DFT results

1. Ti-Rh compound TiRh3 in P63/mmc: r²SCAN cell volume 111.9 Å³, number of atoms in the cell 8
2. rock-salt InN in Fm-3m: GGA-PBEsol volume of the unit cell 99.92 Å³, number of formula units Z 4
3. CaEuO2 (calcium europium oxide) in P4/mmm: r²SCAN cell volume 60.24 Å³, number of formula units Z 1
4. silver bismuth disulfide in R-3m: PET-OMAD-S (machine-learned potential) cell volume (hexagonal axes) 254.8 Å³, number of formula units Z 3
5. Hg4Se3S in P-43m: r2SCAN+D4 volume of the unit cell 227.4 Å³, number of formula units Z 1
6. ordered Zr1.5Hf0.5Cu in P4/mmm: LDA cell volume 107.2 Å³, number of atoms in the cell 6, volume per atom 17.87 Å³
7. NbMoTi2O8 in C222: r²SCAN unit cell volume 295.7 Å³, number of formula units Z 2, volume per atom 12.32 Å³
8. SrGeS2 in R-3m: r²SCAN unit cell volume (hexagonal axes, Z = 3) 287.2 Å³, volume per atom 23.93 Å³